## ZrNiSi(1 0 0) (space group Pnma, no. 62), outermost layer half a layer of Zr, subsurface half a layer of Zr and Ni
r2SCAN results
work function: 3.7 eV

## Pt<sub>2</sub>SnO<sub>6</sub> (space group C2/m, no. 12), 300 K
r2SCAN+rVV10 results
frequency below which heat is carried in 100 nm grains (50%): 138 cm-1
frequency below which heat is carried in 100 nm grains (90%): 230 cm-1